{"compound": "YTi2Si2", "space_group": "P-3m1, no. 164", "method": "PBEsol", "remark": "another spin order may be lower", "total magnetic moment per formula unit [μB]": 1.66}
{"compound": "CaMgS2", "space_group": "P63mc, no. 186", "method": "r2SCANh", "net moment per formula unit [μB]": 0.00}
{"compound": "BaMnAs2O8", "space_group": "C2/m, no. 12", "method": "PBEsol", "remark": "other calculations of this phase find no net moment", "magnetic moment [μB/formula unit]": 3.0}
{"compound": "Sr3Al2Hf2SiO12", "space_group": "I41/acd, no. 142", "method": "HSE06", "total spin moment [μB per formula unit]": 0.00}
{"compound": "Li2Ni2TiO5", "space_group": "Cm, no. 8", "method": "r2SCAN+U", "magnetic moment per formula unit [μB]": 0.00}
{"compound": "Ag4Te5S", "space_group": "Pmmn, no. 59", "method": "r2SCAN", "total magnetic moment [μB/formula unit]": 0.00}
{"compound": "Ti2Zn2Al", "space_group": "Cmmm, no. 65", "method": "r2SCAN", "magnetic moment [μB per formula unit]": 1.71}
{"compound": "CoAl4", "space_group": "R-3m", "method": "HISS", "remark": "doubtful: the run may have ended in a false, metastable or unconverged electronic or spin state; another spin order may be lower", "magnetic moment [μB per formula unit]": 1.46}
{"compound": "Cr2MoAu12", "space_group": "I4/m, no. 87", "method": "r2SCAN", "remark": "another spin order may be lower", "total spin moment per formula unit [μB]": 10.26}
{"compound": "Ni3CdTlS2", "space_group": "R-3m", "method": "PBEsol", "total magnetic moment [μB/formula unit]": 0.00}
{"compound": "TlAgI2", "space_group": "I4/mcm", "method": "r2SCAN+rVV10", "magnetic moment [μB per formula unit]": 0.00}
{"compound": "Li2CdAl4Te8", "space_group": "C2, no. 5", "method": "r2SCAN+rVV10", "total spin moment [μB/formula unit]": 0.00}
{"compound": "Pt4Co4Al", "space_group": "I4/mmm, no. 139", "method": "r2SCAN", "remark": "another spin order may be lower", "total spin moment [μB/formula unit]": 8.61}
{"compound": "MoSi2O7", "space_group": "Cc, no. 9", "method": "r2SCAN+U", "net moment [μB/formula unit]": 0.00}
{"compound": "CoBeB", "space_group": "P3212", "method": "r2SCAN", "net moment per formula unit [μB]": 0.00}
{"compound": "HfCoNiSi2", "space_group": "I-4m2", "method": "vdW-DF-cx", "magnetic moment per formula unit [μB]": 0.00}